Within r²SCAN, PbSbF5 [Pbcm] is found to have a total magnetic moment per formula unit of 0.00 μB. Li2TeO4 [C2/c] was studied in LDA, where its total spin moment equals 0.00 μB per formula unit.